Simulation summary

hexagonal Al₅NiLa₃ (P6̄2m) by DFT-r2SCAN => unit cell volume (9 atoms) 206.4 Å³